DFT results

crystal & symmetry & functional & avg. Bader charge (Ni) [e] & avg. Bader charge (Ta) [e] & avg. Bader charge (O) [e] \\
\hline
NiTaO4 & P2/c & r²SCAN+U & 1.54 & 3.02 & -1.14 \\